Simulation summary

## Nb3Si2 in P4/mbm
r²SCAN results
conventional cell volume: 158.7 Å³
number of atoms in the cell: 10
volume per atom: 15.87 Å³

## TiAg8 in I4/mmm, No. 139
r²SCAN-L results
conventional cell volume: 319.4 Å³
number of atoms in the cell: 18

## LiHg(BF4)F2 in P1, No. 1
r²SCAN results
conventional cell volume: 128.8 Å³
number of atoms in the cell: 9

## Li8BaCd in C2/m, No. 12
r²SCAN+rVV10 results
conventional cell volume (20 atoms): 495.6 Å³

## Y2S2Se in Immm, No. 71
r²SCAN results
conventional cell volume: 276.7 Å³
number of atoms in the cell: 10
volume per atom: 27.67 Å³

## InScB2N4 in I-42m, No. 121
GGA-PBEsol results
conventional cell volume: 153.8 Å³
number of formula units Z: 2
volume per atom: 9.615 Å³

## Sr2CuZrSe5 in Cmc21, No. 36
r²SCAN+rVV10 results
conventional cell volume (36 atoms): 889.6 Å³

## Ba8ZnGa2 in C2/m, No. 12
r²SCAN results
conventional cell volume (22 atoms): 965.6 Å³

## CsSc2SbTe2 in P-3m1, No. 164
r²SCAN results
conventional cell volume (Z = 1): 194.0 Å³

## Mo2GaAlB4 in P-6m2, No. 187
r²SCAN results
conventional cell volume: 82.64 Å³
number of formula units Z: 1

## Ag2NiCu in P4/mmm, No. 123
GGA-PBEsol results
conventional cell volume: 54.88 Å³
number of atoms in the cell: 4

## ordered Sr0.5Ca0.5F in R-3m, No. 166
vdW-DF3-opt2 results
conventional cell volume (hexagonal axes): 273.8 Å³
number of atoms in the cell: 12